Formula & Space group & Functional & Remark & Result \\
\hline
intermetallic GdNb$_{6}$PbSn$_{4}$ & R-3m & PBE+U & - & unit cell volume (hexagonal axes, Z = 6) 1547 Å³ \\
CuCdHgGaSe$_{4}$ & C2 & r²SCAN & - & unit cell volume (16 atoms) 406.1 Å³ \\
MoCu$_{3}$S$_{4}$ (molybdenum copper sulfide) & P-43m & PET-OMat-S (machine-learned potential) & - & unit cell volume (Z = 1) 158.6 Å³ \\
CoSn2 & Fm-3m & SCAN+rVV10 & - & unit cell volume 227.6 Å³; number of formula units Z 4 \\
Hf$_{5}$CN$_{4}$ & R-3m & MACE-MPA-0 (machine-learned potential) & - & unit cell volume (hexagonal axes) 353.8 Å³; number of atoms in the cell 30 \\
intermetallic Ru$_{3}$Ni$_{2}$Al$_{5}$ & P2/m & GGA-PBEsol & - & unit cell volume 126.4 Å³; number of atoms in the cell 10 \\
La2Ce3YN6 & C2/m & r²SCAN & - & unit cell volume (24 atoms) 401.8 Å³ \\
intermetallic MoNi$_{6}$Pt & Fmmm & r²SCAN & - & unit cell volume (Z = 4) 373.4 Å³ \\
PbVO$_{2}$(SeO$_{3}$)F & Pbca & LAK & - & unit cell volume (Z = 8) 1068 Å³ \\
MnFePt2 & I-4m2 & MACE-MPA-0 (machine-learned potential) & - & unit cell volume 115.2 Å³; number of formula units Z 2 \\
rhombohedral Sb & R-3m & GGA-PBE & - & unit cell volume (hexagonal axes) 190.6 Å³; number of atoms in the cell 6 \\
intermetallic CoCuAl$_{2}$ & P4/mmm & SevenNet-l3i5 (machine-learned potential) & doubtful: it relaxed to a cell whose proportions differ from the given one's by over 8% & unit cell volume (Z = 1) 51.20 Å³; volume per atom 12.80 Å³ \\
Th$_{2}$Ni$_{3}$Si$_{2}$ (thorium nickel silicide) & Cmcm & r²SCAN & - & unit cell volume (28 atoms) 500.1 Å³ \\
Y2TaB6 & P6/mmm & r²SCAN & - & unit cell volume 98.10 Å³; number of formula units Z 1 \\
Cu2SnBr6 & P-1 & r²SCAN+rVV10 & - & unit cell volume (9 atoms) 239.6 Å³ \\
intermetallic RuPd$_{3}$ & Pm-3m & r²SCAN & - & unit cell volume 58.28 Å³; number of atoms in the cell 4 \\
LaB$_{6}$ (lanthanum boride) & Pm-3m & r²SCAN & - & unit cell volume (Z = 1) 71.82 Å³; volume per atom 10.26 Å³ \\
CsH$_{2}$N & Cm & LDA & - & unit cell volume (8 atoms) 133.8 Å³ \\
MgZn$_{3}$SSe$_{3}$ & Cm & LDA & - & unit cell volume 357.0 Å³; number of atoms in the cell 16 \\
Ga$_{2}$In$_{3}$N$_{4}$As & Imm2 & LDA & - & unit cell volume 309.9 Å³; number of atoms in the cell 20 \\
CsSbTe$_{2}$ & R3m & GGA-PBEsol & - & unit cell volume (hexagonal axes) 458.7 Å³; number of atoms in the cell 12; volume per atom 38.23 Å³ \\
CsTl$_{2}$NbTe$_{4}$ (cesium thallium niobium telluride) & I-42m & r²SCAN+D3(BJ) & - & unit cell volume (16 atoms) 627.3 Å³; volume per atom 39.21 Å³ \\
Ba$_{2}$CaMg$_{6}$Sb$_{6}$ (barium calcium magnesium antimonide) & P-31m & GGA-PBEsol & - & unit cell volume 457.4 Å³; number of formula units Z 1 \\
Zn$_{2}$Fe$_{3}$GaO$_{8}$ (zinc iron gallium oxide) & R-3m & r²SCAN+U & - & unit cell volume (hexagonal axes, Z = 3) 448.1 Å³; volume per atom 10.67 Å³ \\